Computed values

compound & space group & method & EFG tensor eigenvalue V$_{zz}$ for O [×10²¹ V/m²] & asymmetry parameter η of the O EFG tensor & absolute value of the nuclear quadrupole coupling constant of oxygen [MHz] & maximum oxygen nuclear quadrupole resonance (NQR) frequency [MHz] \\
\hline
CsAcO$_2$ & No. 166 & DFT-r2SCAN & 0.92 & 0.00 & 0.568 & 0.170 \\